DFT results

When tetragonal ordered AlAs0.5Sb0.5 (space group P-4m2) (+1.2% (001) biaxial strain) is calculated with SCAN+rVV10, the E_strain is 2.351 meV/atom and the mean in-plane normal stress in the tension-positive convention is 1.180 GPa.
We ran r2SCAN with HSE06 band edges on a Zr-on-Ti antisite in monoclinic ordered Zr0.5Ti0.5O2 (space group P2/c) and found that its ε(2+/0) − E_v is 0.55 eV and its E_c − ε(2+/0) is 4.20 eV.
When orthorhombic MoVSr2O6 (space group Fmm2) is calculated with r2SCAN+U, the electron effective mass is 1.10 mₑ.
We ran a dielectric-dependent hybrid+SOC on a KTa0.75Nb0.25O3/Ba0.5Sr0.5TiO3 heterostructure, strained to SrTiO3 (001) and found that its VBO (first layer − the second layer) is -0.458 eV, its calculated energy gap of the first layer is 3.55 eV and its calculated energy gap of the second layer is 3.30 eV.
When trigonal Ti3NiZnMgO9 (space group P3) is calculated with r2SCAN+U and HSE06, the longitudinal piezoelectric e constant maximised over direction is 0.20 C m⁻², the max. longitudinal piezo coefficient d is 1.2 pC/N, the largest shear piezoelectric strain coefficient is 2.1 pC/N, the magnitude of d_h is 0.3 pC/N, the maximum g_33 over all directions is 6.5 mV m/N and the (k_t²)_max is 0.1 %.
We ran r2SCAN+D3(BJ) on orthorhombic SiI3At (space group Pmn21) (at 2 GPa) and found that its orientationally averaged effective hole mass (harmonic average) is 0.778 mₑ.
We ran r2SCAN on tetragonal InLa5S8 (space group I-4) (remark: signs depend on the cell's orientation) and found that its electronic contribution to the Pockels coefficient r63 is -0.70 pm/V, its electronic contribution to the Pockels coefficient r51 is -0.29 pm/V, its electronic contribution to the Pockels coefficient r41 is -0.72 pm/V and its electronic contribution to the Pockels coefficient r13 is -0.28 pm/V.
When cubic Ba6PoO8 (space group Fm-3m) is calculated with r2SCAN, the V_zz at the Ba nucleus is 15.7 ×10²¹ V/m², the electric field gradient asymmetry η at the barium nucleus is 0.70, the magnitude of C_Q(Ba) is 89.4 MHz, the highest Ba NQR frequency is 48.2 MHz and the V_zz at the Po nucleus is 0.00 ×10²¹ V/m².
We ran OFR2 on trigonal ordered Ge0.125Si0.875 (space group P3m1) and found that its calculated E_g (direct) is 1.032 eV.
When orthorhombic BeLa2O4(101) (space group Pnma) is calculated with r2SCAN, the surface energy γ is 0.75 J/m^2.
We ran r2SCAN+rVV10 with HSE06 band edges on Cd vacancy in chalcopyrite CdSnAs2 (space group I-42d) (in the growth that favours it most) and found that its defect formation energy of the +2 charge state for E_F at the valence band edge is 2.12 eV, its defect formation energy of the 0 charge state for E_F at the valence band edge is 1.97 eV, its defect formation energy of the -1 charge state for E_F at the valence band edge is 1.99 eV and its defect formation energy of the -2 charge state for E_F at the valence band edge is 2.08 eV.
We ran HSE06 on ZrNiAl-type AlPdGd and found that its atomic volume is 20.4 Å^3/atom.
When tetragonal Sn3Pd4La2Sb (space group P-4m2) is calculated with r2SCAN, the V_zz at the La nucleus is -2.34 ×10²¹ V/m², the electric field gradient asymmetry η at the lanthanum nucleus is 0.92, the magnitude of C_Q(La) is 11.6 MHz, the highest La NQR frequency is 2.27 MHz, the V_zz at the Sb nucleus is -16.7 ×10²¹ V/m² and the electric field gradient asymmetry η at the antimony nucleus is 0.00.
We ran HSEsol on tetragonal Zn2TiSi (space group P4/mmm) (remark: without LO-TO splitting) and found that its highest optical phonon frequency at Γ is 347 1/cm.
When electrons as charge carriers in trigonal Th2N2S (space group P-3m1) is calculated with r2SCAN+SOC, the 900 K Seebeck coefficient when doped to 1e+18 carriers per cubic centimeter is -618 uV/K, the 900 K Seebeck coefficient when doped to 1e+19 carriers per cubic centimeter is -421 uV/K, the 900 K Seebeck coefficient when doped to 1e+20 carriers per cubic centimeter is -236 uV/K and the 900 K Seebeck coefficient when doped to 1e+21 carriers per cubic centimeter is -113 uV/K.
We ran r2SCAN on tetragonal Al5Ni2Hf(114) (space group I4/mmm) (treated as non-magnetic) and found that its surface energy γ is 1.74 J/m^2.
We ran r2SCAN+rVV10 on monoclinic CuBiSe3 (space group C2/m) and found that its average partial charge on bismuth by Bader partitioning is 1.10 e, its average partial charge on copper by Bader partitioning is 0.50 e and its average partial charge on selenium by Bader partitioning is -0.54 e.
When Mg on La's site in BaLaAuTeSe2 (space group Cmcm) is calculated with HSE06, the ε(0/-) − E_v is 0.03 eV and the E_c − ε(0/-) is 1.74 eV.
We ran r2SCAN+rVV10 on tetragonal SnHgNa2Se4 (space group I-4) and found that its energy separation ΔE to the next valence band is 0.31 eV.
We ran r2SCAN+SOC on rhombohedral PtSe2 (space group R-3m) (remark: The undoped crystal's own electrons and holes change the coefficient by 10 μV/K or more up to 10¹⁹ per cm³ at 600 K and up to 10²⁰ at 900 K, and the second set's often at heavier doping and lower temperature too. Those values, of which some even have their sign reversed, hang on the gap, and on giving electrons and holes the same relaxation time. r2SCAN usually makes a gap too narrow. HSE06 gives these bands a gap of 0.76 eV) and found that its intrinsic Seebeck coefficient at 300 K with DOS scattering is -496 uV/K, its intrinsic Seebeck coefficient at 600 K with DOS scattering is -228 uV/K and its intrinsic Seebeck coefficient at 900 K with DOS scattering is -147 uV/K.
When orthorhombic HfPo2 (space group Immm) is calculated with r2SCAN+D4, the E_f is -0.47 eV per atom.
We ran r2SCAN on monoclinic Pd3NiTi2HfAs4 (space group Pm) (remark: metallic, and in good metals electrons carry most of the heat) and found that its Pugh's ratio B/G is 2.43, its longitudinal sound velocity is 5.02 km s⁻¹, its transverse speed of sound is 2.59 km s⁻¹, its average sound speed v_avg is 2.89 km s⁻¹, its Debye temperature T_D is 338 K and its glass limit of κ_lat is 0.87 W/(m K).
When N at the O position in orthorhombic Tm3B5O12 (space group Pmna) (4g site at (0.25, 0.34, 0.25)) is calculated with r2SCAN with HSE06 band edges (remark: further charges may be stable), the zero-phonon transition energy for electron capture by the q = 0 defect is 5.13 eV, the lattice relaxation energy for electron capture by the 0 charge state is 1.13 eV, the mean phonon energy E_ph for capture of an electron by the 0 charge state is 103 meV, the Huang–Rhys factor S (lower bound, electron capture, q = 0) is 10.9, the classical barrier height E_b for radiationless electron capture at defect charge 0 is 3.53 eV and the free-to-bound emission peak (radiative electron capture, initial q = 0) is 4.00 eV.
We ran HSE06 on tetragonal RbAs4F13 (space group I-4) and found that its calculated min. direct gap is 7.10 eV and its calculated fundamental gap including spin–orbit effects is 6.92 eV.
When Ca2AgSi3 (space group Fmmm) is calculated with r2SCAN+SOC (remark: The undoped crystal's own electrons and holes change the coefficient by 10 μV/K or more up to 10²¹ per cm³ at 300 K, up to 10²¹ at 600 K and up to 10²¹ at 900 K, and the second set's often at heavier doping and lower temperature too. Those values, of which some even have their sign reversed, hang on the overlap, and on giving electrons and holes the same relaxation time. r2SCAN can close a real gap. HSE06 gives these bands no gap), the σ_a/τ (undoped, 300 K) is 110 ×10¹⁸ per Ω m s, the σ_a/τ (undoped, 600 K) is 110 ×10¹⁸ per Ω m s, the σ_a/τ (undoped, 900 K) is 120 ×10¹⁸ per Ω m s, the ratio of b-axis electrical conductivity to relaxation time at 300 K without doping is 53 ×10¹⁸ per Ω m s, the ratio of b-axis electrical conductivity to relaxation time at 600 K without doping is 53 ×10¹⁸ per Ω m s and the ratio of b-axis electrical conductivity to relaxation time at 900 K without doping is 54 ×10¹⁸ per Ω m s.
We ran r2SCAN on monoclinic CuLiP4O12 (space group Cc) and found that its energy above hull (E_hull) is 47 meV/atom, its cohesive energy is 4.99 eV per atom and its theoretical density is 2.86 g/cc.
We ran r2SCAN+rVV10 on ZrW4O12 (space group I4/mmm) and found that its atomic volume is 12.3 Å^3/atom.
We ran r2SCAN+rVV10 on tetragonal W3Ta5(210) (space group P4/mmm) and found that its surface energy γ is 3.58 J/m^2.
When TiSi2 on AlGaN2(0001) is calculated with r2SCAN, the energy per unit interface area is 1.30 J/m^2.
We ran r2SCAN on monoclinic Ni8Fe3 (space group C2/m) and found that its largest atom-resolved magnetic moment is 3.12 Bohr magnetons, its magnetisation μ_0M is 1.41 T, its Fermi-level spin polarization magnitude is 66 % and its magnetic energy difference ΔE = E_other − E_FM (lowest-energy other order) is 39 meV per magnetic atom.
When O at the B position (site 1 of 4) in orthorhombic Ni5FeB6 (space group Amm2) (1 of 18 replaced) is calculated with HSE06, the density of states within about 0.4 eV of the Fermi energy is 0.220 states/eV per atom, the spin polarisation near the Fermi level is -1.05 %, the cell spin magnetic moment is 5.779 Bohr magnetons and the highest spin magnetic moment among all atomic sites is 2.450 Bohr magnetons.
When Cd at the Al position (site 4 of 4) in monoclinic Al7N2As5 (space group Cm) (1 of 14 replaced) is calculated with PBEsol (remark: doubtful: it relaxed to a cell whose proportions differ from the given one's by over 8%), the energy of substitution is 1.44 eV.